{"compound": "cubic Au3TaSe4", "space_group": "P-43m, #215", "method": "r²SCAN+rVV10", "unit cell volume [Å³]": 217.3, "number of formula units Z": 1, "volume per atom [Å³]": 27.16}
{"compound": "orthorhombic ScGaN2", "space_group": "Pmn21, #31", "method": "r²SCAN", "unit cell volume [Å³]": 914.4, "number of formula units Z": 20, "volume per atom [Å³]": 11.43}
{"compound": "Li13Sn5", "space_group": "P-3m1", "method": "r²SCAN+D3(BJ)-ATM", "unit cell volume (18 atoms) [Å³]": 314.3, "volume per atom [Å³]": 17.46}
{"compound": "monoclinic SrGaTaO5", "space_group": "C2/c, #15", "method": "TM", "unit cell volume [Å³]": 437.3, "number of atoms in the cell": 32}
{"compound": "orthorhombic Cd3ZnSe2Te2", "space_group": "Cmm2, #35", "method": "Stillinger-Weber (force field)", "unit cell volume [Å³]": 469.3, "number of formula units Z": 2}
{"compound": "rhombohedral ZrW2N3", "space_group": "R32, #155", "method": "OFR2", "unit cell volume (hexagonal axes, 36 atoms) [Å³]": 386.5, "volume per atom [Å³]": 10.74}
{"compound": "KSrSiO3F", "space_group": "P-6m2", "method": "SevenNet-0 (machine-learned potential)", "unit cell volume [Å³]": 132.9, "number of formula units Z": 1, "volume per atom [Å³]": 18.98}
{"compound": "Bi2S6O21", "space_group": "P-1", "method": "r²SCAN+rVV10", "unit cell volume (Z = 2) [Å³]": 755.7}
{"compound": "TaNbO4", "space_group": "Pmmm", "method": "GGA-PBEsol", "unit cell volume [Å³]": 139.8, "number of atoms in the cell": 12}
{"compound": "cubic LiHfIrGe", "space_group": "F-43m, #216", "method": "DFT-LDA", "unit cell volume (16 atoms) [Å³]": 231.6}
{"compound": "ZnSn3Te4", "space_group": "P4/mmm", "method": "r²SCAN", "unit cell volume (8 atoms) [Å³]": 241.2}
{"compound": "tetragonal Hf4CrN4", "space_group": "I4/m, #87", "method": "SevenNet-l3i5 (machine-learned potential)", "unit cell volume (18 atoms) [Å³]": 220.9}
{"compound": "rhombohedral Sc3AlO6", "space_group": "R3, #146", "method": "GGA-PBEsol", "unit cell volume (hexagonal axes, 30 atoms) [Å³]": 320.8, "volume per atom [Å³]": 10.69}
{"compound": "rhombohedral GeTl2Se2O8", "space_group": "R-3m, #166", "method": "r²SCAN", "unit cell volume (hexagonal axes, 39 atoms) [Å³]": 615.2}
{"compound": "Nb4ZnGaC2", "space_group": "P-6m2", "method": "r²SCAN", "unit cell volume (Z = 1) [Å³]": 116.2}
{"compound": "orthorhombic HfTaSi", "space_group": "Amm2, #38", "method": "GGA-PBE", "unit cell volume (12 atoms) [Å³]": 210.9}
{"compound": "triclinic ICl7", "space_group": "P1, #1", "method": "rVV10", "unit cell volume (Z = 1) [Å³]": 232.9}
{"compound": "hexagonal Hf4ZnSnC2", "space_group": "P-6m2, #187", "method": "GGA-PBEsol", "unit cell volume (Z = 1) [Å³]": 131.8, "volume per atom [Å³]": 16.48}
{"compound": "orthorhombic Na3PS4", "space_group": "Pmn21, #31", "method": "r²SCAN+D3(BJ)", "unit cell volume [Å³]": 402.0, "number of formula units Z": 2}
{"compound": "rhombohedral Sr3Ag7Al2", "space_group": "R-3m, #166", "method": "r²SCAN", "unit cell volume (hexagonal axes, 36 atoms) [Å³]": 802.1}
{"compound": "Mg2LaTaO6", "space_group": "R3", "method": "r²SCAN", "unit cell volume (hexagonal axes) [Å³]": 359.4, "number of atoms in the cell": 30, "volume per atom [Å³]": 11.98}
{"compound": "trigonal Ca2SeH2", "space_group": "P-3m1, #164", "method": "BEEF-vdW", "unit cell volume (Z = 1) [Å³]": 96.53}
{"compound": "Bi2Ge2S7", "space_group": "P1", "method": "r²SCAN+rVV10", "unit cell volume [Å³]": 295.2, "number of atoms in the cell": 11, "volume per atom [Å³]": 26.84}
{"compound": "tetragonal KTlTe2", "space_group": "I-4, #82", "method": "r²SCAN+rVV10", "unit cell volume [Å³]": 1095, "number of formula units Z": 8, "volume per atom [Å³]": 34.22}